compound, space group, case, theory, remark, E_f [eV per atom]
orthorhombic Pd4CdAg2, Immm, -, r²SCAN, -, -0.19
Cs2SnBr3ClI2, Fmm2, -, GGA-PBEsol, -, -1.35
monoclinic RaCo2(PO4)2·H2O, C2, -, r²SCAN+U, -, -2.19
CaScHfIr2, I-4m2, -, r²SCAN, -, -0.81
RhPdCuGe, F-43m, -, r²SCAN, -, -0.33
Ra2TlTaO6, Fm-3m, -, GGA-PBEsol, -, -2.44
cubic TiCo4Ga, F-43m, -, r²SCAN, doubtful, -0.18
triclinic Al2Si4O10(O2), P-1, -, r²SCAN+rVV10, -, -2.90
olivine LiCoAsO4, -, -, r²SCAN+U, -, -1.71
trigonal KTlF4, P31, -, r²SCAN, -, -2.42
rhombohedral Ba3GdScS6, R-3c, -, r²SCAN+rVV10, -, -2.47
rhombohedral VZn3Ga3, R-3m, -, r²SCAN, -, -0.13
tetragonal YAgSn, P4/nmm, -, r²SCAN, -, -0.63
LaYMn4Ge4, P4/mmm, -, r²SCAN, -, -0.62
orthorhombic AgAlTi2O6, Immm, -, r²SCAN, -, -2.81
orthorhombic Mg3PtAu, Fmmm, -, r²SCAN, -, -0.65
triclinic C4H12I6O4Ta2, P-1, -, GGA-PBEsol, doubtful: it includes the strain energy of another functional's geometry, -0.72
rhombohedral Y3TiFe8, R3m, -, r²SCAN, -, -0.02
tetragonal Ca2MoO5, I4mm, -, GGA-PBEsol, -, -2.48
hexagonal Hf2InN, P63/mmc, -, HSE, doubtful: it includes the strain energy of another functional's geometry, -1.08
UHO, F-43m, -, r²SCAN, -, -2.00
monoclinic RbLiF3, P21/c, -, r²SCAN, -, -2.42
Gd2Ti0.25Sn1.75O7, Fd-3m, random alloy, r²SCAN, -, -2.90
monoclinic Ca4SiO2, C2/m, -, r²SCAN, -, -2.05